Simulation summary

r2SCAN meta-GGA run on monoclinic iron silicide FeSi (C2/m, No. 12) finished: elastic constant C46 = 2.5 GPa
r2SCAN meta-GGA run on orthorhombic Rh-Cu-Al compound Rh5CuAl6 (Immm, No. 71) finished: elastic constant C11 = 345 GPa, elastic constant C12 = 149 GPa, elastic constant C13 = 100 GPa, elastic constant C22 = 312 GPa, elastic constant C23 = 146 GPa, elastic constant C33 = 342 GPa
r2SCAN+U run on orthorhombic manganese uranium oxide MnUO4 (Imma, No. 74) finished: elastic constant C44 = 49.4 GPa, elastic constant C55 = 18.4 GPa, elastic constant C66 = 57.7 GPa
r2SCAN+rVV10 and HSE06 run on trigonal TiMoTe3F (P3m1, No. 156) finished: elastic constant C11 = 128 GPa, elastic constant C12 = 36.8 GPa, elastic constant C13 = 15.3 GPa, elastic constant C33 = 42.5 GPa, elastic constant C44 = 15.5 GPa, elastic constant C14 = 3.3 GPa